Calculated properties

Crystal  Symmetry  Method  Result
PbZrO4  P21212  r²SCAN  V/N 12.8 Å³ per atom
Ba3NiSb2O9  P-3m1  r2SCAN+U  ratio of bulk to shear moduli (K/G) 1.61; vl 6.08 km/s; shear sound velocity 3.55 km/s; Debye-averaged speed of sound 3.93 km/s; θD 491 K; minimum lattice thermal conductivity 1.3 W m⁻¹ K⁻¹